First-principles data

Compound, Space group, System, Functional, Result
S₃Sb₂, -, "two-dimensional crystal, εxx = +1.6%, other strain components zero, x ∥ shortest lattice vector", HSE06@PBE, VBM depth below vacuum 5.92 eV
At₂CdO₂Pb₂, C2/m, -, r²SCAN+rVV10, energy above the hull (EAH) 2 meV atom⁻¹; theoretical density 8.77 g/cm^3; DFT+SOC formation energy -0.882 eV/atom
Br₆CeIn₂Na, R3, -, r²SCAN+U, conduction-band density-of-states effective mass 25 m₀; NC (300 K) 3.1e+21 cm⁻³; energy distance to the next-lowest conduction band with the same spin orientation 0.00 eV; ΔE from CBM to opposite-spin CBM 0.86 eV; hole density-of-states effective mass 20 m₀; valence band effective density of states Nv at room temperature 2.3e+21 cm⁻³
CuSbTe₂, Pnma, 300 K, r²SCAN+rVV10, median speed of heat-carrying phonons along the lowest-κ direction 1.1 km s⁻¹; median τ of heat-carrying phonons along the direction of lowest κ 27 ps